r2SCAN run on KNaSiF6 (P4_2/mmc) finished: magnetic moment per atom = 0.00 μ_B/atom
r2SCAN run on SrPt4Si4 (P4_2/nmc) finished: magnetic moment per atom = 0.00 μ_B/atom